When Sr2PdCuAs4 (Amm2) is calculated with r2SCAN meta-GGA, the C$_{abs}$/V of a small sphere in water (400–700 nm) is 24 μm²/μm³ and the C$_{abs}$/V of a small sphere in water (700–1350 nm) is 6.9 μm²/μm³. We ran r2SCAN meta-GGA on Hf$_6$Bi$_2$P (P$\bar{6}$2m) and found that its density ρ is 13.23 g/cc, its mean NN distance is 2.765 Å, its lattice parameter a is 7.624 Å, its c-axis lattice parameter is 3.789 Å and its average first-shell bond length around the Hf site is 2.981 Å.